Simulation summary

r²SCAN+U+rVV10 gives Fe₂CrBr₆ (Pnnm) a cell volume (Z = 2) of 456.3 Å³ and a volume per atom of 25.35 Å³.

PBEsol predicts that RuCoNiCu (I-4m2) has a cell volume of 90.41 Å³ and a number of atoms in the cell of 8.

mBEEF gives Ti₂PtNiSi₂ (R3m) a cell volume (hexagonal axes, 18 atoms) of 275.5 Å³.

rigid-ion Morse (force field) predicts that ZrSiGeO₆ (P2) has a cell volume (Z = 1) of 170.7 Å³.

r²SCAN+rVV10 predicts that AsTeSe₂ (P1) has a cell volume of 254.9 Å³ and a number of formula units Z of 2.

r2SCAN gives LaBN (Cmcm) a cell volume of 171.8 Å³ and a number of formula units Z of 4.

HSE06 gives CsIF₂ (R-3m) a cell volume (hexagonal axes) of 408.3 Å³, a number of atoms in the cell of 12 and a volume per atom of 34.03 Å³.

PBEsol predicts that CaAl2Si2-type BaCd₂As₂ has a cell volume (Z = 1) of 133.1 Å³.

rVV10 predicts that PbSi₃C₂Ge₂ (P3m1) has a cell volume (Z = 1) of 137.2 Å³.

r2SCAN gives LaTi₂Fe₉ (R-3m) a cell volume (hexagonal axes) of 516.2 Å³ and a number of atoms in the cell of 36.

r2SCAN gives V2FeGa (Ama2) a cell volume of 205.6 Å³ and a number of formula units Z of 4.

PBEsol gives sphalerite-type cadmium selenide a cell volume (8 atoms) of 226.4 Å³.